Simulation summary

r²SCAN with HSE06 band edges predicts that interstitial Dy in Dy2O3 [Ia-3] (in the growth that favours it most) has an E_f(q = +3, EF = E_VBM) of -8.55 eV, an E_f(q = +2, EF = E_VBM) of -4.64 eV, an E_f(q = +1, EF = E_VBM) of -0.07 eV, an E_f(q = 0, EF = E_VBM) of 4.57 eV and an E_f(q = -1, EF = E_VBM) of 9.72 eV. hybrid DFT (HSE06) gives the (10-10) surface of Ba5V3O12F [P63/m] (ending in Ba over O, from the bulk band edges) a surface EA of 1.1 eV.